Computed values

PET-OMAD-S (machine-learned potential) gives ordered Sr₀.₅Ca₀.₅Mg₂Sb₂ in #12 an average linear CTE at 300 K of 14.92 10⁻⁶/K, a Grüneisen γ(300 K) of 1.300, a constant-pressure heat capacity (Cp) at 300 K of 120.75 J/(mol K) and an entropy at 298.15 K of 187.15 J/(mol K).
DFT-PBEsol predicts that WSn₃O₈ in #71 has an average linear CTE at 300 K of 8.815 10⁻⁶/K, a Grüneisen γ(300 K) of 1.540, a constant-pressure heat capacity (Cp) at 300 K of 241.8 J/(mol K) and an entropy at 298.15 K of 242.2 J/(mol K).
DFT-PBEsol gives Pd₃Ru in #221 an average linear CTE at 300 K of 9.594 10⁻⁶/K, a Grüneisen γ(300 K) of 2.365, a constant-pressure heat capacity (Cp) at 300 K of 101.04 J/(mol K) and an entropy at 298.15 K of 137.28 J/(mol K).
PET-OMAD-S (machine-learned potential) gives MoNb in #221 an average linear CTE at 300 K of 6.429 10⁻⁶/K, a Grüneisen γ(300 K) of 1.629, a constant-pressure heat capacity (Cp) at 300 K of 47.22 J/(mol K) and an entropy at 298.15 K of 60.72 J/(mol K).
DFT-PBEsol gives B2 CdSc in #221 an average linear CTE at 300 K of 12.44 10⁻⁶/K, a Grüneisen γ(300 K) of 1.478, a constant-pressure heat capacity (Cp) at 300 K of 50.18 J/(mol K) and an entropy at 298.15 K of 80.32 J/(mol K).
DFT-PBEsol predicts that rock-salt ZrN in #225 has an average linear CTE at 300 K of 6.220 10⁻⁶/K, a Grüneisen γ(300 K) of 1.804, a constant-pressure heat capacity (Cp) at 300 K of 40.10 J/(mol K) and an entropy at 298.15 K of 37.94 J/(mol K). As measured, it has a linear thermal expansion coefficient of 7.24 10⁻⁶/K (293 to 1373 K, porosity 4.4%), a heat capacity of 40.44 J/(mol K) (298.15 K) and a standard entropy of 38.874 J/(mol K) (298 K).
DFT-PBEsol predicts that ordered In₀.₂₅Ga₀.₇₅Sb in #215 has an average linear CTE at 300 K of 6.540 10⁻⁶/K, a Grüneisen γ(300 K) of 0.725, a constant-pressure heat capacity (Cp) at 300 K of 48.04 J/(mol K) and an entropy at 298.15 K of 80.52 J/(mol K).
DFT-PBEsol gives AlB2-type TiB₂ an average linear CTE at 300 K of 4.671 10⁻⁶/K, a Grüneisen γ(300 K) of 1.284, a constant-pressure heat capacity (Cp) at 300 K of 43.71 J/(mol K) and an entropy at 298.15 K of 27.207 J/(mol K). In the lab, it shows a linear thermal expansion coefficient of 7.8 10⁻⁶/K (mean coefficient), a heat capacity of 43.86 J/(mol K) (295.4 K, zone-refined) and a standard entropy of 28.5 J/(mol K) (hexagonal, 298 K).
PET-OMAD-S (machine-learned potential) predicts that rock-salt SrTe has an average linear CTE at 300 K of 14.23 10⁻⁶/K, a Grüneisen γ(300 K) of 1.249, a constant-pressure heat capacity (Cp) at 300 K of 49.72 J/(mol K) and an entropy at 298.15 K of 92.26 J/(mol K).
DFT-PBEsol gives Sr5CaN2Bi2 in I4/mmm an average linear CTE at 300 K of 13.53 10⁻⁶/K, a Grüneisen γ(300 K) of 1.382, a constant-pressure heat capacity (Cp) at 300 K of 239.3 J/(mol K) and an entropy at 298.15 K of 389.9 J/(mol K).
PET-OMAD-S (machine-learned potential) gives Rh₃Ag in #221 an average linear CTE at 300 K of 11.34 10⁻⁶/K, a Grüneisen γ(300 K) of 2.824, a constant-pressure heat capacity (Cp) at 300 K of 97.72 J/(mol K) and an entropy at 298.15 K of 137.48 J/(mol K).
PET-OMAD-S (machine-learned potential) predicts that face-centered cubic Pb has an average linear CTE at 300 K of 31.48 10⁻⁶/K, a Grüneisen γ(300 K) of 2.679, a constant-pressure heat capacity (Cp) at 300 K of 26.73 J/(mol K) and an entropy at 298.15 K of 64.96 J/(mol K). When it is measured, the linear thermal expansion coefficient is 28.9 10⁻⁶/K (fcc, 298 K), the Grüneisen parameter is 2.8, the heat capacity is 26.9 J/(mol K) (fcc, 293 K) and the standard entropy is 65 J/(mol K) (cubic, 298 K).
PET-OMAD-S (machine-learned potential) predicts that AlB2-type YB2 in P6/mmm has an average linear CTE at 300 K of 7.464 10⁻⁶/K, a Grüneisen γ(300 K) of 1.361, a constant-pressure heat capacity (Cp) at 300 K of 54.60 J/(mol K) and an entropy at 298.15 K of 45.87 J/(mol K). Measurements on YB2 (P6/mmm) find a linear thermal expansion coefficient of 8.5 10⁻⁶/K (AlB2 type, along c, 293 to 873 K).
PET-OMAD-S (machine-learned potential) predicts that zinc-blende BP in #216 (external pressure of 5 GPa) has an average linear CTE at 300 K of 2.486 10⁻⁶/K, a Grüneisen γ(300 K) of 0.611, a constant-pressure heat capacity (Cp) at 300 K of 29.50 J/(mol K) and an entropy at 298.15 K of 20.98 J/(mol K). In experiments on BP (cubic, F-43m) at ambient pressure, the heat capacity is 29.6 J/(mol K) and the standard entropy is 6.4 cal/(mol K) (298 K). In experiments on BP (zincblende, F-43m) at ambient pressure, the linear thermal expansion coefficient is 3.65 10⁻⁶/K.
PET-OMAD-S (machine-learned potential) predicts that rock-salt BaSe in #225 has an average linear CTE at 300 K of 14.92 10⁻⁶/K, a Grüneisen γ(300 K) of 1.504, a constant-pressure heat capacity (Cp) at 300 K of 50.00 J/(mol K) and an entropy at 298.15 K of 93.36 J/(mol K). Measurements on BaSe (Fm-3m) find a standard entropy of 91 J/(mol K) (cubic).
PET-OMAD-S (machine-learned potential) predicts that zinc-blende CdS has an average linear CTE at 300 K of 3.528 10⁻⁶/K, a Grüneisen γ(300 K) of 0.410, a constant-pressure heat capacity (Cp) at 300 K of 46.42 J/(mol K) and an entropy at 298.15 K of 72.90 J/(mol K). In the lab, CdS (P63mc) shows a Grüneisen parameter of 0.49 (298 K) and a heat capacity of 48.7 J/(mol K) (298 K). In the lab, CdS (phase not stated) shows a linear thermal expansion coefficient of 4.2 10⁻⁶/K (polycrystal, 300 K, pressed). In the lab, CdS (wurtzite, P63mc) shows a standard entropy of 71 J/(mol K) (298 K).